Calculations on holes in SrCa2F6 [No. 139] with HSE06 + SOC yield a Seebeck coefficient at 300 K (doping 1e+18 per cm³) of 764 μV/K, a Seebeck coefficient at 300 K (doping 1e+19 per cm³) of 565 μV/K, a Seebeck coefficient at 300 K (doping 1e+20 per cm³) of 369 μV/K and a Seebeck coefficient at 300 K (doping 1e+21 per cm³) of 188 μV/K.
Calculations on RbIn2CrF6 [No. 58] with r2SCAN+U yield a site moments (Cr) of 2.42 μB.
Calculations on FeInTeO6 [P42nm] with r2SCAN+U and HSE06 yield an electronic permittivity of 4.39, an ionic permittivity of 9.72, a refractive index of 2.10, a birefringence of 0.105, a reflectance below the gap of 0.125 and an electronic polarisability of 13.2 Å³ per formula unit.
With r2SCAN+rVV10, we obtain for a film of tetragonal Nb3B2 (110) on fcc Au (111) a work of separation of 4.04 J/m², a shortest distance across of 2.74 Å and a contact potential of -0.390 eV.
With HSE06, we obtain for Na2CaGdF8 [No. 119] a calculated gap of one spin of 9.70 eV.
With r2SCAN, we obtain for the (100) face of MgRh3Al2 [No. 123] (terminated by a half-occupied layer of Rh over MgAl2) a surface energy of 2.50 J/m2.
With r2SCAN+rVV10, we obtain for the (10-11) face of EuAu3(CN)6·3H2O [No. 193] (terminated by H (out of EuCHO) over H, a half-occupied layer of N, O (out of NO), a half-occupied layer of C, 0.5 Au (out of 3 Au), a half-occupied layer of C, N (out of NO), a half-occupied layer of N, H, H (out of CH), EuCO (out of EuCHO), H, H, NO (out of N2O) and C) a work function of 5.38 eV.
With r2SCAN, we obtain for Ti5Ga2As [Amm2] a nearest neighbours (Ti–Ga) of 2.55 Å, a nearest neighbours (Ti–As) of 2.57 Å and a nearest neighbours (Ti–Ti) of 2.60 Å.